Computed values

## hexagonal BeGeO3 (P6_3cm)
DFT-r2SCAN results
cell volume (Z = 6): 259.8 Å³
volume per atom: 8.660 Å³

## rhombohedral Zr-Mo-Cr compound Zr2Mo3Cr (R-3m)
DFT-r2SCAN results
unit cell volume (hexagonal axes, Z = 3): 318.8 Å³

## cubic hafnium(IV) nitride (I-43d)
DFT-PBEsol results
volume of the conventional unit cell (28 atoms): 291.5 Å³

## TaNb3V4O20 (Pm)
r²SCAN+rVV10 results
unit cell volume (28 atoms): 458.4 Å³
volume per atom: 16.37 Å³

## zinc-blende GaN (F-43m)
DFT-PBE results
volume of the conventional unit cell: 97.35 Å³
number of formula units Z: 4

## In2CH2 (P-3m1)
DFT-r2SCAN results
unit cell volume: 87.01 Å³
number of atoms in the cell: 5

## Ca2PdSn2 (C2/m)
DFT-r2SCAN results
cell volume (Z = 4): 516.2 Å³
volume per atom: 25.81 Å³

## cubic tungsten aluminum silicide (W6AlSi) (Pm-3)
rev-vdW-DF2 results
cell volume (Z = 1): 120.5 Å³

## MgBeGe2P4 (I-4)
DFT-r2SCAN results
unit-cell volume (16 atoms): 315.6 Å³

## monoclinic Sn2Mn2S3Te (Pm)
DFT-HSE06 results
conventional cell volume: 218.5 Å³
number of formula units Z: 1

## orthorhombic barium silver indium germanide (BaAgIn2Ge) (Imm2)
optB86b-vdW results
conventional cell volume: 260.5 Å³
number of formula units Z: 2

## cubic Y-Au-In compound Y3Au4In5 (P-43m)
DFT-r2SCAN results
unit cell volume (12 atoms): 300.8 Å³
volume per atom: 25.07 Å³

## tetragonal Zr-Ti-Au-Ag compound ZrTi7Au2Ag2 (I4mm)
SevenNet-l3i5 (machine-learned potential) results
conventional cell volume: 428.0 Å³
number of formula units Z: 2

## trigonal Mg-Ag-Cu compound Mg3AgCu2 (P-3m1)
DFT-PBEsol results
unit cell volume: 95.83 Å³
number of atoms in the cell: 6

## monoclinic Hf2ZrGeSi2N8 (C2)
DFT-PBEsol results
unit-cell volume (Z = 2): 334.5 Å³

## monoclinic Na2Cd2SSe2 (C2/m)
optB88-vdW results
cell volume V (Z = 2): 379.5 Å³
volume per atom: 27.11 Å³

## cubic Li8TeO3 (Pm-3m)
DFT-PBEsol results
cell volume: 137.3 Å³
number of atoms in the cell: 12

## Al5AsSb4 (Cm)
DFT-PBEsol results
conventional cell volume: 559.0 Å³
number of formula units Z: 2

## orthorhombic scandium lead tantalum oxide (ScPb2TaO6) (Amm2)
SevenNet-0+D3(BJ) (machine-learned potential) results
volume of the conventional unit cell: 277.5 Å³
number of atoms in the cell: 20

## cubic magnesium nickel sulfide (MgNiS2) (Fd-3m)
PET-OMat-S (machine-learned potential) results
unit cell volume: 1021 Å³
number of atoms in the cell: 64

## rhombohedral zinc indium oxide (Zn2In2O5) (R3m)
DFT (LDA) results
unit cell volume (hexagonal axes, Z = 3): 341.5 Å³

## rhombohedral Tl3AsSe3 (thallium arsenic selenide) (R3m)
OFR2 results
unit cell volume (hexagonal axes, Z = 3): 598.3 Å³
volume per atom: 28.49 Å³

## monoclinic thallium barium ruthenium fluoride (Tl2BaRuF8) (P2/m)
DFT-r2SCAN results
unit cell volume (Z = 1): 223.0 Å³

## rhombohedral Cu7S5SeTe (R3m)
PET-MAD-S 1.6 (machine-learned potential) results
volume of the conventional unit cell (hexagonal axes): 780.1 Å³
number of formula units Z: 3
volume per atom: 18.57 Å³

## orthorhombic As2Se2S (Pmn2_1)
HSE06+D3 results
volume of the unit cell: 237.0 Å³
number of formula units Z: 2

## tetragonal lanthanum ruthenium aluminum boride (LaRu2Al2B) (P4/mmm)
PET-OMat-S (machine-learned potential) results
unit cell volume: 101.3 Å³
number of atoms in the cell: 6

## trigonal vanadium oxide (V2O) (P-3m1)
vdW-DF-cx results
unit cell volume: 31.00 Å³
number of atoms in the cell: 3
volume per atom: 10.33 Å³

## tetragonal cesium barium bismuth antimonide (Cs2Ba2BiSb) (P-4m2)
DFT-HSE06 results
volume of the conventional unit cell (Z = 2): 646.1 Å³
volume per atom: 53.85 Å³

## K2Pb2Te3 (I213)
r²SCAN+rVV10 results
volume of the unit cell: 990.1 Å³
number of atoms in the cell: 28

## ScBiO2Se (Cmcm)
DFT-PBE results
unit cell volume (20 atoms): 348.5 Å³
volume per atom: 17.42 Å³

## monoclinic Al2B3As5 (Cm)
PET-MAD-S 1.6+D3(BJ) (machine-learned potential) results
unit cell volume (Z = 2): 336.8 Å³

## Ni2CuAuTe8 (C2/m)
r²SCAN+rVV10 results
unit cell volume: 576.4 Å³
number of formula units Z: 2